formula & functional & mean atomic volume [Å³ per atom] \\
\hline
trigonal diyttrium dioxide sulfide & r2SCAN+rVV10 & 16 \\